DFT results

Q: What does r2SCAN + spin-orbit coupling give for C₁₅H₁₆ClNO₂S (#2)?
A: The valence-band spin splitting is 0.00 meV, the α (VB spin splitting) is 0.00 eV Å, the conduction-band spin splitting is 0.00 meV and the spin-splitting strength α in the conduction band is 0.00 eV Å.

Q: What does r2SCAN + spin-orbit coupling give for AuBaH₂ (#14)?
A: The valence-band spin splitting is 0.00 meV, the α (VB spin splitting) is 0.00 eV Å, the conduction-band spin splitting is 0.00 meV and the spin-splitting strength α in the conduction band is 0.00 eV Å.

Task: estimate the r2SCAN + spin-orbit coupling result for Rb2ZnSbH (P21/m).
Answer: valence-band spin splitting 0.00 meV, α (VB spin splitting) 0.00 eV Å, conduction-band spin splitting 0.00 meV and spin-splitting strength α in the conduction band 0.00 eV Å

Task: estimate the r2SCAN + spin-orbit coupling result for C18H22Cl4N10O3Re2 (C2/m).
Answer: valence-band spin splitting 0.00 meV, α (VB spin splitting) 0.00 eV Å, conduction-band spin splitting 0.00 meV and spin-splitting strength α in the conduction band 0.00 eV Å